First-principles data

At the PET-OMat-S (machine-learned potential) level, the (001) surface of ZrTaSi (I4/mmm) (21.9 Å film) shows a γ_surf of 1.5 J m-2.
According to SCAN+rVV10, the (0 0 1) surface of CaMg4Pd2 (P42/mnm) (t_film = 4.4 Å) (remark: doubtful: it includes the strain energy of another functional's geometry) has a γ_surf of 1.0 J m-2.